Simulation summary

| compound | symmetry | case | theory | remark | result |
|---|---|---|---|---|---|
| TaNiGe2 | P4/mmm, no. 123 | - | PBEsol | - | wavenumber of the lowest-lying optical phonon at the Brillouin zone centre (negative if imaginary) 87.62 1/cm |
| C4H9FeN2O2S | C2/m | - | r2SCAN+rVV10 | - | avg. Bader charge (N) 0.04 e; avg. Bader charge (H) 0.02 e; avg. Bader charge (Fe) 1.01 e; avg. Bader charge (C) -0.01 e; avg. Bader charge (O) -0.44 e; avg. Bader charge (S) -0.36 e |
| Cd3Hg2Se3Te2 | Cm, no. 8 | - | PET-OMat-S (machine-learned potential) | - | wavenumber of the lowest-lying optical phonon at the Brillouin zone centre (negative if imaginary) 20.41 1/cm |
| C13H14BrNO | P21 | - | r2SCAN+rVV10 | - | me*[001] 2.9 mₑ; electron effective mass along b 8.0 mₑ; electron effective mass perpendicular to the bc plane 22 mₑ |
| HgIn4Br4 | C2/m, no. 12 | - | HSE06 | - | calculated bandgap 1.6 eV |
| Ir2Ga2Si | P-3m1, no. 164 | - | r2SCAN | - | avg. Bader charge (Ir) -1.34 e; avg. Bader charge (Ga) 0.73 e; avg. Bader charge (Si) 1.22 e |
| Pm-3m PrMg(100) on R-3 La4Ti3O12(0001), fit 4 | - | - | r2SCAN+rVV10 with HSE06 band edges | this method failed a lab check: a barrier's change between two metals on one substrate; 4f levels left out | φBn 0.341 eV; φBp 4.15 eV |
| Cr2As | P-62m | dilute Ca solute | r2SCAN | it replaces Cr | E_sol at the solubility limit 0.66 eV; relaxation volume ΔV_rel 13.2 Å³ per solute atom |